Simulation summary

Calculations on tetragonal SrAg$_6$As$_2$ (P4/mmm, #123) (at 12 GPa) with vdW-DF2 yield an average DOS within approximately ±0.2 eV of the Fermi level of 0.321 states/eV per atom. Calculations on orthorhombic CsIn$_7$S$_9$ (Pmmn, #59) (at 600 K) with r2SCAN+rVV10 yield a Λ$_{median}$ of heat-carrying phonons of 3.8 nm, a median group velocity of heat-carrying phonons of 1.5 km s⁻¹ and a median heat-carrier lifetime of 3.1 ps. With r2SCAN meta-GGA, we obtain for tetragonal Pr$_2$MoC$_2$ (P4$_2$/mnm, #136) a plasma frequency along the a axis of 2.5 eV and an ω$_p$ (E ∥ c) of 1.1 eV. Calculations on monoclinic MgMn$_4$O$_8$ (Pm, #6) with r2SCAN+U yield an energy above the convex hull of 74 meV/atom and a mass per unit volume of 4.52 g/cm^3. With r2SCAN with HSE06 band edges, we obtain for Mg on Bi's site in α-Bi2O3 (P21/c) (site 4e at 0.02 0.18 0.36, in the growth that favours it most) (remark: further charges may be stable) a defect formation energy ΔH$_D$,q (q = +1, E$_F$ = E$_V$) of 1.34 eV and a defect formation energy ΔH$_D$,q (q = -1, E$_F$ = E$_V$) of 2.53 eV. With r2SCAN meta-GGA, we obtain for Nb5SnB2 (I4/mcm) an ε″ (interband, 3 eV) of 16 and an ε″ (interband, 5 eV) of 12. Calculations on free carriers (electrons) in orthorhombic Nb$_5$Ga$_{13}$ (Cmmm, #65) with HSE06 with spin–orbit coupling yield a Seebeck coefficient (1e+18 cm⁻³ doping, 900 K) of 27 μV/K, a Seebeck coefficient (1e+19 cm⁻³ doping, 900 K) of 27 μV/K, a Seebeck coefficient (1e+20 cm⁻³ doping, 900 K) of 27 μV/K and a Seebeck coefficient (1e+21 cm⁻³ doping, 900 K) of 28 μV/K. With r2SCAN meta-GGA, we obtain for YSc4Zn5 (P4/mmm) a Sc–Zn nearest-neighbor distance of 2.86 Å and an Y–Zn nearest-neighbor distance of 3.08 Å.